Simulation summary

At the DFT-r2SCAN level, CuSbS (space group No. 62) shows a net moment of 0.00 μB/formula unit.
According to r2SCAN+rVV10, rock salt YTe (space group No. 225) has a net moment of 0.00 μB/formula unit.